Computed values

CaMnOS (P6$_{3}$mc, #186); r²SCAN; m$_{h}$* (ab plane): 7.2 m0; hole effective mass along the c axis: 8.3 m0
CsPdAlF6 (Pnma); r²SCAN; hole effective mass along the a axis: 2.5 m0
Bi$_{4}$GeS$_{7}$ (Cm, #8); r²SCAN+rVV10; b-axis hole effective mass: 0.77 m0; hole effective mass along the a axis: 0.87 m0; out-of-plane hole effective mass (⊥ ab): 1.3 m0
LiRuCl$_{6}$ (lithium ruthenium chloride) (C2/m, #12); r²SCAN+rVV10; m*$_{h}$ (5° off [101]): 0.95 m0; m*$_{h}$ (4° off [10$\bar{1}$]): 1.1 m0
NbO$_{2}$F (P$\bar{1}$, #2); r²SCAN; effective hole mass along a direction 5° from the a axis: 1.1 m0; m*$_{h}$ (17° off [01$\bar{1}$]): 3.1 m0
Rb2LiAlP2 (Ibam); r²SCAN+rVV10; hole effective mass along the c axis: 1.2 m0; hole effective mass along the a axis: 1.4 m0
C6H2N2S2 (P-1); r²SCAN+rVV10; m*$_{h}$ (9° off [1$\bar{1}$1]): 1.7 m0; m*$_{h}$ (17° off [111]): 4.2 m0; m*$_{h}$ (16° off [10$\bar{1}$]): 19 m0
C$_{18}$H$_{15}$Br$_{2}$NO$_{2}$ (Pc, #7); r²SCAN+rVV10; b-axis hole effective mass: 14 m0; hole effective mass along the a axis: 21 m0
GeSi$_{2}$H (P$\bar{3}$m1, #164); r²SCAN+rVV10; m$_{h}$* (ab plane): 0.29 m0; hole effective mass along the c axis: 40 m0
C$_{28}$H$_{22}$N$_{4}$ (P$\bar{1}$, #2); r²SCAN+rVV10; m*$_{h}$ (12° off [1$\bar{1}$1]): 2.2 m0; m*$_{h}$ (16° off [11$\bar{1}$]): 6.7 m0; m*$_{h}$ (22° off [011]): 47 m0
K3Zn2HF6 (I4/mmm); r²SCAN; m$_{h}$* (ab plane): 3.0 m0
K3YSi2O7 (P63/mmc); r²SCAN; m$_{h}$* (ab plane): 1.5 m0
K$_{2}$CaCu$_{2}$Br$_{6}$ (potassium calcium copper bromide) (C2/m, #12); r²SCAN+rVV10; b-axis hole effective mass: 1.0 m0; effective hole mass along a direction 13° from the a axis: 3.6 m0; hole mass 13° off the ab-plane normal: 16 m0
CsSmSe$_{2}$ (cesium samarium selenide) (R$\bar{3}$m, #166); r²SCAN+rVV10; m$_{h}$* (ab plane): 0.54 m0; hole effective mass along the c axis: 3.6 m0
Sr$_{2}$GeTe$_{2}$S$_{2}$ (P2$_{1}$/m, #11); r²SCAN+rVV10; b-axis hole effective mass: 0.29 m0; hole eff. mass (11° from c): 0.94 m0; hole mass 11° off the bc-plane normal: 0.98 m0
AgTaMoO$_{6}$ (silver tantalum molybdenum oxide) (P$\bar{3}$1c, #163); r²SCAN; m$_{h}$* (ab plane): 1.4 m0; hole effective mass along the c axis: 0.77 m0